Simulation summary

According to r2SCAN, Au<sub>5</sub>In<sub>2</sub>Ge<sub>2</sub> (C2/m) has an Au 5d contribution to N(E<sub>F</sub>) in states per eV per Au atom of 0.099, an In 5s contribution to N(E<sub>F</sub>) in states per eV per In atom of 0.12, an In 5p contribution to N(E<sub>F</sub>) in states per eV per In atom of 0.33, a Ge 4s contribution to N(E<sub>F</sub>) in states per eV per Ge atom of 0.091 and a Ge 4p contribution to N(E<sub>F</sub>) in states per eV per Ge atom of 0.47.
According to r2SCAN, Ca<sub>2</sub>Pt<sub>4</sub>GaSn<sub>3</sub> (P-4m2) has a Ca 3d contribution to N(E<sub>F</sub>) in states per eV per Ca atom of 0.38, a Pt 5d contribution to N(E<sub>F</sub>) in states per eV per Pt atom of 0.34, a Ga 4s contribution to N(E<sub>F</sub>) in states per eV per Ga atom of 0.047, a Ga 4p contribution to N(E<sub>F</sub>) in states per eV per Ga atom of 0.45, a Sn 5s contribution to N(E<sub>F</sub>) in states per eV per Sn atom of 0.045 and a Sn 5p contribution to N(E<sub>F</sub>) in states per eV per Sn atom of 0.46.
At the r2SCAN level, Hf<sub>3</sub>Pd<sub>2</sub>Al<sub>7</sub> (R-3m) shows a Hf 5d contribution to N(E<sub>F</sub>) in states per eV per Hf atom of 0.63, a Pd 4d contribution to N(E<sub>F</sub>) in states per eV per Pd atom of 0.086 and an Al 3p contribution to N(E<sub>F</sub>) in states per eV per Al atom of 0.11.
At the r2SCAN+rVV10 level, 1T-TiSeS shows a Ti 3d contribution to N(E<sub>F</sub>) in states per eV per Ti atom of 0.22, a Se 4p contribution to N(E<sub>F</sub>) in states per eV per Se atom of 0.045 and a S 3p contribution to N(E<sub>F</sub>) in states per eV per S atom of 0.049.
At the r2SCAN level, Ti<sub>4</sub>InC<sub>3</sub> (P6<sub>3</sub>/mmc) shows a Ti 3d contribution to N(E<sub>F</sub>) in states per eV per Ti atom of 0.44, an In 5s contribution to N(E<sub>F</sub>) in states per eV per In atom of 0.032, an In 5p contribution to N(E<sub>F</sub>) in states per eV per In atom of 0.14 and a C 2p contribution to N(E<sub>F</sub>) in states per eV per C atom of 0.031.
At the r2SCAN level, Hf<sub>6</sub>GeBi<sub>2</sub> (P-62m) shows a Hf 5d contribution to N(E<sub>F</sub>) in states per eV per Hf atom of 0.47, a Ge 4s contribution to N(E<sub>F</sub>) in states per eV per Ge atom of 0.010, a Ge 4p contribution to N(E<sub>F</sub>) in states per eV per Ge atom of 0.099, a Bi 6s contribution to N(E<sub>F</sub>) in states per eV per Bi atom of 0.006 and a Bi 6p contribution to N(E<sub>F</sub>) in states per eV per Bi atom of 0.055.
According to r2SCAN, TiTaCo<sub>2</sub>Ir<sub>2</sub>Zn<sub>2</sub> (P-4m2) has a Ti 3d contribution to N(E<sub>F</sub>) in states per eV per Ti atom of 0.42, a Ta 5d contribution to N(E<sub>F</sub>) in states per eV per Ta atom of 0.32, a Co 3d contribution to N(E<sub>F</sub>) in states per eV per Co atom of 0.26, an Ir 5d contribution to N(E<sub>F</sub>) in states per eV per Ir atom of 0.22 and a Zn 3d contribution to N(E<sub>F</sub>) in states per eV per Zn atom of 0.010.
At the r2SCAN+rVV10 level, Ba<sub>8</sub>Pd<sub>2</sub>Cu (C2/m) shows a Ba 5d contribution to N(E<sub>F</sub>) in states per eV per Ba atom of 0.61, a Pd 4d contribution to N(E<sub>F</sub>) in states per eV per Pd atom of 0.068 and a Cu 3d contribution to N(E<sub>F</sub>) in states per eV per Cu atom of 0.021.
According to r2SCAN, Lu2FeC4 (Ibam) has a Lu 5d contribution to N(E<sub>F</sub>) in states per eV per Lu atom of 0.022, a Lu 4f contribution to N(E<sub>F</sub>) in states per eV per Lu atom of 0.00, a Fe 3d contribution to N(E<sub>F</sub>) in states per eV per Fe atom of 0.038 and a C 2p contribution to N(E<sub>F</sub>) in states per eV per C atom of 0.009.
According to r2SCAN, Fe7Al3H2 (Cmmm) has a Fe 3d contribution to N(E<sub>F</sub>) in states per eV per Fe atom of 0.59, an Al 3p contribution to N(E<sub>F</sub>) in states per eV per Al atom of 0.28 and a H 1s contribution to N(E<sub>F</sub>) in states per eV per H atom of 0.026.
According to r2SCAN, MgIn6Ga2 (Immm) has an In 5s contribution to N(E<sub>F</sub>) in states per eV per In atom of 0.091, an In 5p contribution to N(E<sub>F</sub>) in states per eV per In atom of 0.31, a Ga 4s contribution to N(E<sub>F</sub>) in states per eV per Ga atom of 0.067 and a Ga 4p contribution to N(E<sub>F</sub>) in states per eV per Ga atom of 0.28.
According to r2SCAN, LaRhZn<sub>3</sub> (P2<sub>1</sub>/m) has a La 5d contribution to N(E<sub>F</sub>) in states per eV per La atom of 0.74, a La 4f contribution to N(E<sub>F</sub>) in states per eV per La atom of 0.096, a Rh 4d contribution to N(E<sub>F</sub>) in states per eV per Rh atom of 0.43 and a Zn 3d contribution to N(E<sub>F</sub>) in states per eV per Zn atom of 0.008.
According to r2SCAN, La<sub>2</sub>Ni<sub>2</sub>Ga (Immm) has a La 5d contribution to N(E<sub>F</sub>) in states per eV per La atom of 0.70, a La 4f contribution to N(E<sub>F</sub>) in states per eV per La atom of 0.098, a Ni 3d contribution to N(E<sub>F</sub>) in states per eV per Ni atom of 0.46, a Ga 4s contribution to N(E<sub>F</sub>) in states per eV per Ga atom of 0.021 and a Ga 4p contribution to N(E<sub>F</sub>) in states per eV per Ga atom of 0.63.
According to r2SCAN, V2Fe3Ru3 (R3m) has a V 3d contribution to N(E<sub>F</sub>) in states per eV per V atom of 0.30, a Fe 3d contribution to N(E<sub>F</sub>) in states per eV per Fe atom of 0.16 and a Ru 4d contribution to N(E<sub>F</sub>) in states per eV per Ru atom of 0.12.
At the r2SCAN level, PaCu<sub>4</sub>Al<sub>2</sub> (I4/mmm) shows a Pa 6d contribution to N(E<sub>F</sub>) in states per eV per Pa atom of 0.38, a Pa 5f contribution to N(E<sub>F</sub>) in states per eV per Pa atom of 2.11, a Cu 3d contribution to N(E<sub>F</sub>) in states per eV per Cu atom of 0.066 and an Al 3p contribution to N(E<sub>F</sub>) in states per eV per Al atom of 0.16.
According to r2SCAN, SrRh<sub>6</sub>SiBi<sub>3</sub> (P-6m2) has a Sr 4d contribution to N(E<sub>F</sub>) in states per eV per Sr atom of 0.14, a Rh 4d contribution to N(E<sub>F</sub>) in states per eV per Rh atom of 0.43, a Si 3p contribution to N(E<sub>F</sub>) in states per eV per Si atom of 0.13, a Bi 6s contribution to N(E<sub>F</sub>) in states per eV per Bi atom of 0.030 and a Bi 6p contribution to N(E<sub>F</sub>) in states per eV per Bi atom of 0.21.